## YbSnI4 (P2/m)
r2SCAN+rVV10 results
mean Bader basin volume (Yb): 17.9 Å³
mean Bader basin volume (Sn): 25.1 Å³
mean Bader basin volume (I): 49.0 Å³

## Cs2BaThSe4 (P2/m)
r2SCAN+rVV10 results
mean Bader basin volume (Cs): 40.4 Å³
mean Bader basin volume (Ba): 28.0 Å³
mean Bader basin volume (Th): 23.0 Å³
mean Bader basin volume (Se): 41.6 Å³

## Cs2Se4S (P-1)
r2SCAN+rVV10 results
mean Bader basin volume (Cs): 38.0 Å³
mean Bader basin volume (Se): 33.3 Å³
mean Bader basin volume (S): 26.6 Å³

## K4OF2 (Pbam)
DFT-r2SCAN results
mean Bader basin volume (K): 20.5 Å³
mean Bader basin volume (O): 21.4 Å³
mean Bader basin volume (F): 18.9 Å³

## ScMoFe4 (F-43m)
DFT-r2SCAN results
mean Bader basin volume (Sc): 10.0 Å³
mean Bader basin volume (Mo): 18.3 Å³
mean Bader basin volume (Fe): 13.5 Å³

## NaCuAlF6 (C2/c)
r2SCAN+U results
mean Bader basin volume (Na): 8.3 Å³
mean Bader basin volume (Cu): 9.0 Å³
mean Bader basin volume (Al): 3.0 Å³
mean Bader basin volume (F): 14.5 Å³

## NiRh6Ir (C2/m)
DFT-r2SCAN results
mean Bader basin volume (Ni): 10.5 Å³
mean Bader basin volume (Rh): 13.7 Å³
mean Bader basin volume (Ir): 15.1 Å³

## CaMgBr4 (C2/m)
r2SCAN+rVV10 results
mean Bader basin volume (Ca): 13.4 Å³
mean Bader basin volume (Mg): 6.1 Å³
mean Bader basin volume (Br): 39.0 Å³